Calculated properties

Compound & Symmetry & Case & Theory & Remark & Result \\
\hline
Al$_2$TiO$_5$ (010) on top of ZnSe (110) & - & - & r2SCAN+rVV10 & - & separation work 0.370 J m-2; minimum interfacial distance 2.09 angstrom; interfacial dipole 0.331 eV \\
Ir2Zn & Cm & - & r²SCAN & - & C$_{46}$ 19.7 GPa \\
Nb$_6$PdPt & Pm$\bar{3}$, #200 & - & r²SCAN & - & shear elastic modulus 84.5 GPa; Young's modulus 223 GPa; Poisson's ratio 0.32; mass per unit volume 10.3 g/cm3; incompressibility K 206 GPa; universal anisotropy index A^U 0.73 \\
Pd5Zn & R32 & - & r²SCAN & - & NN Pd–Pd separation 2.73 angstrom; Pd–Zn nearest-neighbor distance 2.74 angstrom \\
Cs$_2$NaYAt$_6$ & Fm$\bar{3}$m, #225 & - & r2SCAN shifted to the HSE06 gap with spin–orbit coupling & - & direct absorption onset at α = 10 μm⁻¹ 3.26 eV; direct absorption coefficient at 589 nm 0.00 per μm; limiting efficiency of a 0.5-micrometre-thick solar cell based on the direct absorption spectrum 4.0 % \\
Cs2NaIrH6 & P-3m1 & - & r²SCAN & - & B$_0$ 12 GPa \\
La$_2$Ni$_4$ZnSi$_3$ & P$\bar{4}$m2, #115 & - & r²SCAN & - & electric field gradient V$_{zz}$ at La -6.01 ×10²¹ V/m²; La quadrupolar asymmetry parameter η$_Q$ 0.05; La quadrupolar coupling constant C$_Q$ (absolute value) 29.9 MHz; highest pure quadrupole resonance frequency of lanthanum 6.42 MHz; electric field gradient V$_{zz}$ at Zn 4.01 ×10²¹ V/m²; Zn quadrupolar asymmetry parameter η$_Q$ 0.00 \\
Sc$_6$Ga$_2$C & P4/mmm, #123 & - & r²SCAN & - & Sc–C nearest-neighbor distance 2.20 angstrom; Sc–Ga nearest-neighbor distance 3.11 angstrom \\
BaAgZn$_2$Ga & Imm2, #44 & at 4 GPa & PBEsol & without LO-TO splitting & highest optical phonon frequency at Γ 198 cm⁻¹ \\
Sc4NiPt3 & Pmmm & - & r²SCAN & - & shear elastic modulus 46.2 GPa; Young's modulus 125 GPa; Poisson's ratio 0.35; mass per unit volume 9.92 g/cm3; incompressibility K 141 GPa; universal anisotropy index A^U 0.26 \\
Y3Rh7As4 & C2/m & - & r²SCAN & - & imaginary part of the interband dielectric function at 0.5 eV 53; imaginary part of the interband dielectric function at 0.75 eV 30; imaginary part of the interband dielectric function at 1 eV 30; imaginary part of the interband dielectric function at 1.25 eV 28; imaginary part of the interband dielectric function at 1.5 eV 25; imaginary part of the interband dielectric function at 2 eV 22 \\
BaZnO$_2$ & I$\bar{4}$2d, #122 & - & r²SCAN & - & mass per unit volume 6.20 g/cm3; E$_{hull}$ (compound itself excluded from the hull) 92 meV/atom; atomization energy per atom 4.47 eV atom⁻¹ \\
Y3Cu8Zn3 & Immm & - & r²SCAN & - & density of states at the Fermi energy 0.49 per eV per atom \\
LiNiO$_2$ & C2/m, #12 & - & r2SCAN+U & - & RMS atomic displacement (O, a axis, 298 K) 0.074 angstrom; RMS atomic displacement (O, b axis, 298 K) 0.066 angstrom; root-mean-square displacement of oxygen along the c axis at 298 K 0.075 angstrom \\
CoIn$_2$IO$_8$ & Cmmm, #65 & - & r²SCAN & - & average Co Bader charge 1.71 e; average In Bader charge 2.05 e; average I Bader charge 3.66 e; average O Bader charge -1.18 e \\
Nb$_3$Ni & Pm$\bar{3}$n, #223 & Co dopant on a Ni site, 1 in 8 & rev-vdW-DF2 & - & electronic density of states near the Fermi level (within about 0.4 eV) 1.142 states/eV per atom \\
Y$_6$WO$_{12}$ & R$\bar{3}$, #148 & neutral O monovacancy, site 18f at 0.04 0.18 0.89, O-rich & r²SCAN & - & formation energy before geometry optimization 6.70 eV; net moment change 0.0 μB \\
Ir$_2$HfAl & I4/mmm, #139 & - & r²SCAN & - & C$_{11}$ 346 GPa; C$_{12}$ 196 GPa; C$_{13}$ 164 GPa; C$_{33}$ 393 GPa; C$_{44}$ 117 GPa; C$_{66}$ 176 GPa \\
Ag$_2$HgGeTe$_2$S$_2$ & C2, #5 & - & r2SCAN with spin–orbit coupling & The undoped crystal's own electrons and holes change the coefficient by 10 μV/K or more up to 10¹⁹ per cm³ at 600 K and up to 10²⁰ at 900 K, and the second set's often at heavier doping and lower temperature too. Those values, of which some even have their sign reversed, hang on the gap, and on giving electrons and holes the same relaxation time. r2SCAN usually makes a gap too narrow. HSE06 gives these bands a gap of 0.75 eV & thermoelectric power of the undoped crystal along its least conducting principal axis at room temperature -450 uV/K; thermoelectric power of the undoped crystal along its least conducting principal axis at 600 K -224 uV/K; thermoelectric power of the undoped crystal along its least conducting principal axis at 900 K -177 uV/K \\
LuScCr$_4$Si$_4$ & C2/m, #12 & - & PBEsol+DMFT at 600 K with a fixed double counting, paramagnetic & - & calculated paramagnetic-phase band gap from dynamical mean-field theory 0.0 eV; m*/m$_{band}$ (DMFT) 3.49; DMFT-calculated electronic heat capacity coefficient per f.u. 137.9 mJ/(mol K²); instantaneous on-site magnetic moment m$_{inst}$ (DMFT) 2.7 μB; long-time μ$_{loc}$ (DMFT) 1.90 μB \\
crystalline Ni$_3$Pt deposited on amorphous ZrO$_2$, with 4.5 O/nm² at the interface & - & - & r²SCAN & a learned potential made the glass & separated-electrode WF 6.046 eV; work of separation with slabs frozen at the interface geometry 2.306 J m-2 \\
RbAuBr$_4$ & P2$_1$/c, #14 & (001) surface, 13.1 Å film & mBEEF & doubtful: it includes the strain energy of another functional's geometry & surface energy σ 0.10 J m-2 \\
MgNbF6 & C2/m & (11-1) surface, ending in half a plane of F over F & r²SCAN & - & surface energy σ 0.33 J m-2 \\
Be2TeSe & I-42d & Li on Be's site, in the growth that favours it most & r2SCAN with HSE06 band edges & further charges may be stable & energy of defect formation with the Fermi level at the gap centre 0.27 eV \\